First-principles data

formula & symmetry & system & method & remark & result \\
\hline
zinc-blende CdTe & F-43m & Ag on Cd's site next to As on Te's site & DFT-HSE06 & the host may rearrange around Ag_Cd–As_Te(0) & (0/+2) CTL above the VBM 0.24 eV; (0/+2) CTL below the CBM 1.28 eV; (-1/0) CTL above the VBM 0.53 eV; (-1/0) CTL below the CBM 0.99 eV \\
orthorhombic Sr$_2$Si & Pnma & point defect B$_\text{Si}$ & r2SCAN with HSE06 band edges & - & (0/+2) CTL above the VBM 0.46 eV; (0/+2) CTL below the CBM 0.36 eV; (-1/0) CTL above the VBM 0.70 eV; (-1/0) CTL below the CBM 0.11 eV \\
In$_2$(CN$_2$)$_3$ & R$\bar{3}$c & point defect In$_\text{N}$ & DFT-HSE06 & - & (+2/+4) CTL above the VBM 1.28 eV; (+2/+4) CTL below the CBM 2.09 eV \\
ordered Sn$_{0.5}$Ge$_{0.5}$Te & R3m & point defect Ga$_\text{Ge}$ & r2SCAN+rVV10 with HSE06 band edges & - & (0/+1) CTL above the VBM 0.00 eV; (0/+1) CTL below the CBM 0.28 eV; (-1/0) CTL above the VBM 0.10 eV; (-1/0) CTL below the CBM 0.18 eV \\
MgHg$_2$S$_3$ & Imm2 & point defect V$_\text{Hg}$ & DFT-HSE06 & further charges may be stable & (+2/+4) CTL above the VBM 0.40 eV; (+2/+4) CTL below the CBM 1.14 eV; (0/+2) CTL above the VBM 0.65 eV; (0/+2) CTL below the CBM 0.89 eV; (-2/0) CTL above the VBM 0.92 eV; (-2/0) CTL below the CBM 0.61 eV \\
glassy La–O (40 at.% La and 60 at.% O) & - & point defect Al$_\text{i}$, site-averaged & DFT-HSE06 & this method failed its lab check; a learned potential made the glass; the carrier often lies away from the defect & (+2/+3) CTL above the VBM 3.91 eV; (+2/+3) CTL below the CBM 0.82 eV; (+1/+2) CTL above the VBM 3.94 eV; (+1/+2) CTL below the CBM 0.78 eV \\
RbHfF5 & Cmce & interstitial H & r2SCAN with HSE06 band edges & - & (-1/+1) CTL above the VBM 6.27 eV; (-1/+1) CTL below the CBM 2.84 eV \\
AgVO$_3$·H$_2$O & Pnma & point defect W$_\text{V}$ & r2SCAN+rVV10 with HSE06 band edges & further charges may be stable & (0/+1) CTL above the VBM 2.32 eV \\
Sr2V2O7 & C2/m & V vacancy & DFT-HSE06 & - & (-1/0) CTL above the VBM 2.82 eV; (-1/0) CTL below the CBM 2.08 eV; (-2/-1) CTL above the VBM 3.01 eV; (-2/-1) CTL below the CBM 1.89 eV; (-3/-2) CTL above the VBM 4.23 eV; (-3/-2) CTL below the CBM 0.67 eV \\
Ba5Sb4 & Cmce & Sn on Sb's site, site 8f at 0 0.11 0.61 & r2SCAN+rVV10 with HSE06 band edges & further charges may be stable & (-1/0) CTL above the VBM 0.10 eV; (-1/0) CTL below the CBM 0.63 eV \\
CaIn$_2$S$_4$ & Cccm & point defect Sn$_\text{In}$ & DFT-HSE06 & further charges may be stable & (-1/+1) CTL above the VBM 2.27 eV; (-1/+1) CTL below the CBM 0.84 eV \\
BiB$_2$O$_4$F & P3$_2$ & point defect V$_\text{Bi}$ & r2SCAN with HSE06 band edges & further charges may be stable & (+1/+2) CTL above the VBM 1.02 eV; (+1/+2) CTL below the CBM 4.93 eV; (0/+1) CTL above the VBM 1.61 eV; (0/+1) CTL below the CBM 4.34 eV; (-3/-2) CTL above the VBM 2.31 eV; (-3/-2) CTL below the CBM 3.64 eV \\
TiSnO$_3$ & P2$_1$/m & point defect Nb$_\text{Ti}$ & DD-RSH-CAM & - & (0/+1) CTL above the VBM 2.35 eV; (0/+1) CTL below the CBM 1.36 eV \\
BaZrF$_6$ & Cmme & point defect Ba$_\text{i}$ & r2SCAN with HSE06 band edges & further charges may be stable & (+1/+2) CTL above the VBM 7.29 eV; (+1/+2) CTL below the CBM 1.43 eV \\
YBO$_2$Se & Cmc2$_1$ & point defect Se$_\text{B}$ & r2SCAN with HSE06 band edges & - & (-1/0) CTL above the VBM 1.28 eV; (-1/0) CTL below the CBM 2.00 eV; (-3/-1) CTL above the VBM 2.33 eV; (-3/-1) CTL below the CBM 0.96 eV \\
La$_4$SiO$_8$ & Pnma & point defect H$_\text{i}$ & DFT-HSE06 & - & (-1/+1) CTL above the VBM 3.44 eV; (-1/+1) CTL below the CBM 2.26 eV \\